Calculated properties

NaCl-type baria, (001) biaxial strain, ε = -2.4% | r2SCAN+D4 | E_strained − E_unstrained: 13.26 meV atom⁻¹ | average in-plane stress (σxx + σyy)/2 (tensile > 0): -4.239 GPa
Ba2AuSb (Fm-3m), (001) biaxial strain, ε = +3% | TM | E_strained − E_unstrained: 13.73 meV atom⁻¹ | average in-plane stress (σxx + σyy)/2 (tensile > 0): 2.153 GPa
Mg2BeZn2Te5 (I-4m2), -2.4% uniaxial strain along [110] | PET-OMAD-S (machine-learned potential) | E_strained − E_unstrained: 1.699 meV atom⁻¹ | uniaxial tensile stress (negative in compression): -0.778 GPa
K2NiF4-type La2NiO4, shear strain of +3.6% between the [100] and [001] directions | PBEsol (remark: not the ground state; doubtful) | E_strained − E_unstrained: 3.375 meV atom⁻¹ | τ_shear: 2.320 GPa
lanthanum zirconium oxide (Fd-3m), (001) biaxial strain, ε = +2% | CHGNet 0.3.0 (machine-learned potential) | E_strained − E_unstrained: 7.979 meV atom⁻¹ | average in-plane stress (σxx + σyy)/2 (tensile > 0): 4.343 GPa
Cd3ZnO4 (P-43m), +1% biaxial strain in the (110) plane | WC | E_strained − E_unstrained: 1.216 meV atom⁻¹ | average in-plane stress (σxx + σyy)/2 (tensile > 0): 1.350 GPa
PtIn2 (Fm-3m), +4.5% shear strain between [110] and [001] | SevenNet-l3i5 (machine-learned potential) | E_strained − E_unstrained: 2.559 meV atom⁻¹ | τ_shear: 0.798 GPa
IrAuS4 (P2/m), (001) biaxial strain, ε = +1.5% | MACE-MPA-0 (machine-learned potential) | E_strained − E_unstrained: 4.289 meV atom⁻¹ | average in-plane stress (σxx + σyy)/2 (tensile > 0): 2.315 GPa